Calculations on RuFe2Pt (P4/mmm) with r2SCAN meta-GGA yield a total spin moment of 0.00 μB/formula unit. With DFT (PBEsol), we obtain for NaRuO3 (R-3c) a total magnetic moment of 0.00 μB/formula unit. Calculations on Ca2CrO3Cl (P4/nmm) with rVV10 (remark: another spin order may be lower) yield a magnetic moment per formula unit of 3.00 μB. Calculations on GdY5 (Amm2) with r2SCAN meta-GGA (remark: another spin order may be lower) yield a magnetic moment of 11.02 μB per formula unit. With r2SCAN+U, we obtain for Co2O(PO4) (I41/amd) (remark: the magnetic order is undecided) a total magnetization of 2.0 μB per formula unit. Calculations on Ag2SnCl6 (R-3) with r2SCAN+rVV10 yield a magnetic moment per formula unit of 0.00 μB. With r2SCAN+U, we obtain for RbUMoO6 (Imma) a net moment of 1.00 μB/formula unit. With HSE06 hybrid DFT, we obtain for Lu2Ti2O5Se2 (I4/mmm) a magnetic moment per formula unit of 0.00 μB. With N12, we obtain for EuCoGe3 (I4mm) (remark: other calculations of this phase find no net moment) a total spin moment of 6.70 μB/formula unit. Calculations on CaSnTeO6 (P312) with r2SCAN meta-GGA yield a total spin moment per formula unit of 0.00 μB. With r2SCAN+rVV10, we obtain for BaLa4Pt4Au (Cmcm) a total magnetic moment per formula unit of 0.00 μB. Calculations on Hf8Cu5Pb2 (P42/mnm) with r2SCAN meta-GGA (remark: the magnetic order is undecided) yield a total magnetic moment of 1.1 μB per formula unit. Calculations on Y2ScRh3Ni6 (C2/m) with r2SCAN+rVV10 (remark: another spin order may be lower) yield a magnetic moment of 3.40 μB/formula unit. With r2SCAN meta-GGA, we obtain for CsGdS2 (R-3m) a net magnetic moment of 0.00 μB per formula unit. With r2SCAN+rVV10, we obtain for MgNb5Sb2 (P-4m2) a total magnetization of 0.00 μB per formula unit. With r2SCAN+rVV10, we obtain for CuAl2Cl7 (Cc) a total magnetic moment per formula unit of 0.00 μB. Calculations on CdIn4Sb4Te (P1) with r2SCAN+rVV10 yield a net magnetic moment of 0.00 μB per formula unit. Calculations on Tb6MgO6Cl8 (P-3m1) with r2SCAN meta-GGA (remark: 4f moments left out) yield a magnetic moment of 0.00 μB per formula unit. With PBE+U, we obtain for Mn2Nb2VO8 (C2/c) a magnetic moment of 0.00 μB/formula unit. Calculations on ferroelectric orthorhombic ZrO2 with HSE06 hybrid DFT yield a magnetic moment of 0.00 μB/formula unit. With DFT (PBEsol), we obtain for ErZn5 (P6/mmm) (remark: another spin order may be lower) a total magnetic moment of 2.53 μB/formula unit. With rev-vdW-DF2, we obtain for (C3AsN3F8)3(C3AsN3IF7) (P1) a net moment of 0.00 μB/formula unit. Calculations on MnMoSeO6 (P21212) with r2SCAN+U+rVV10 yield a total spin moment of 0.00 μB/formula unit. With r2SCAN+rVV10, we obtain for AgS2 (Pnnm) a total spin moment of 0.00 μB/formula unit. Calculations on Li2GeO3 (C2/c) with DFT-LDA yield a magnetic moment of 0.00 μB/formula unit. With r2SCAN meta-GGA, we obtain for LaCrTeO6 (P-31c) (remark: other calculations of this phase find no net moment) a total magnetic moment of 3.00 μB per formula unit. With HSE06 hybrid DFT, we obtain for Co16Ge7VO32 (P-43m) (remark: the magnetic order is undecided) a magnetic moment of 47.00 μB per formula unit. Calculations on CrNiAs (P-62m) with DFT (PBE) yield a total spin moment per formula unit of 2.98 μB. With DFT (PBE), we obtain for FeCr(BO3)2 (R-3) a net moment of 2.0 μB/formula unit. With B3LYP, we obtain for GdAgGe (P-62m) (remark: in its own antiferromagnetic order) a total magnetization of 0.00 μB per formula unit. With r2SCAN meta-GGA, we obtain for Zr2NbC3 (P63/mmc) a total magnetic moment per formula unit of 0.00 μB. With DFT (PBE), we obtain for Mn5Pd5B2 (I-4) a total magnetic moment per formula unit of 0.00 μB.